Simulation summary

## BaSeS [Cccm]
r2SCAN+rVV10 results
hull distance: 91 meV atom⁻¹
cohesive energy of the solid: 4.25 eV per atom
crystallographic density Dx: 4.50 g/cc

## Mn2TiF8 [C2/m]
r2SCAN+U results
hull distance: 42 meV atom⁻¹
crystallographic density Dx: 3.87 g/cc